Crystal & Space group & Functional & Remark & net magnetic moment per f.u. [μ_B] \\
\hline
ZnNiF4 & Cmmm & r2SCAN+U & - & 0.00 \\
CoReO4 & C2/m & r2SCAN+U+rVV10 & - & 0.00 \\
lithium iron bromide (LiFeBr₄) & I-4, #82 & AM05 & other calculations of this phase find no net moment & 5.00 \\
potassium lithium vanadium oxide (K₂LiVO₄) & C222₁, #20 & r2SCAN meta-GGA & - & 0.00 \\
calcium iridium zinc hydride (CaIrZnH₆) & F-43m, #216 & r2SCAN meta-GGA & - & 0.9 \\
D03 Fe₃Al & - & r2SCAN meta-GGA & - & 7.43 \\
PrGa2Al2 & I4/mmm & r2SCAN meta-GGA & 4f moments left out & 0.00 \\
CoCu2AgAu7O2 & R3m & r2SCAN+rVV10 & - & 0.00 \\